L11 CuPt
functional: PET-OMat-S (machine-learned potential)
unit cell volume (hexagonal axes, 6 atoms): 83.52 Å³

HoSnGe (Cmcm)
functional: r²SCAN
unit cell volume (12 atoms): 280.0 Å³

LuO8ScV2 (I-4m2, #119)
functional: GGA-PBEsol
unit cell volume (24 atoms): 290.9 Å³
volume per atom: 12.12 Å³

Ba2Ca7Cd2Sr (I4mm, #107)
functional: HSEsol+SOC
unit cell volume (24 atoms): 992.2 Å³

Ca3IrLa3Lu3 (P63/mmc, #194)
functional: r²SCAN
unit cell volume (Z = 2): 692.6 Å³

Br2CsH (I4/mcm, #140)
functional: HSE
unit cell volume: 576.7 Å³
number of formula units Z: 4

Au2Y (I4/mmm, #139)
functional: revPBE
unit cell volume: 130.4 Å³
number of formula units Z: 2

S4SnTe (C2/m, #12)
functional: r²SCAN+D3(BJ)
unit cell volume: 287.0 Å³
number of formula units Z: 2

α-cristobalite germanium oxide (P41212, #92)
functional: PET-OMat-S (machine-learned potential)
unit cell volume (12 atoms): 188.9 Å³

Bi4Cu3V2O14 (P-1)
functional: r²SCAN
unit cell volume (23 atoms): 308.9 Å³
volume per atom: 13.43 Å³

AuC2N2Na (R-3, #148)
functional: SevenNet-l3i5 (machine-learned potential)
unit cell volume (hexagonal axes): 987.7 Å³
number of atoms in the cell: 54

L12 Ir3Zr
functional: r²SCAN
unit cell volume (Z = 1): 61.88 Å³